Nb2PTe2 (space group #166) by r2SCAN+rVV10 -> cell volume (hexagonal axes) 689.7 Å³, number of atoms in the cell 30
HfMoSe4 (hafnium molybdenum selenide) (space group #123) by CHGNet 0.3.0 (machine-learned potential) -> unit cell volume 136.0 Å³, number of formula units Z 1, volume per atom 22.66 Å³
SrLaCuSe3 (strontium lanthanum copper selenide) (space group #62) by r2SCAN+rVV10 -> volume of the unit cell (Z = 4) 595.9 Å³
Mn2GeO4 (space group #82) by r2SCAN+U -> cell volume (14 atoms) 199.8 Å³
MnRuO3 (manganese ruthenium oxide) (space group #161) by PET-OMat-S (machine-learned potential) (remark: doubtful: it relaxed to a cell whose proportions differ from the given one's by over 8%) -> conventional cell volume (hexagonal axes) 333.2 Å³, number of formula units Z 6
SrPdSi (strontium palladium silicide) (space group #198) by r²SCAN -> volume of the conventional unit cell 278.0 Å³, number of atoms in the cell 12, volume per atom 23.17 Å³
Li2CdSiSe4 (space group Pmn21) by MACE-MPA-0+D3(BJ) (machine-learned potential) -> unit-cell volume 372.4 Å³, number of atoms in the cell 16, volume per atom 23.27 Å³
WMo2N3 (tungsten molybdenum nitride) (space group #12) by GGA-PBEsol -> cell volume 236.6 Å³, number of atoms in the cell 24, volume per atom 9.858 Å³
CaIrSi (calcium iridium silicide) (space group #62) by r²SCAN -> unit cell volume 213.5 Å³, number of formula units Z 4
Ni9CuSb2 (nickel copper antimonide) (space group #123) by r²SCAN -> unit cell volume (Z = 1) 143.5 Å³
LiMoO3 (lithium molybdenum oxide) (space group #161) by r2SCAN+rVV10 -> unit cell volume (hexagonal axes) 303.9 Å³, number of atoms in the cell 30
intermetallic Co2NiCuAl4 (space group #25) by HSE06 -> unit cell volume (Z = 1) 93.91 Å³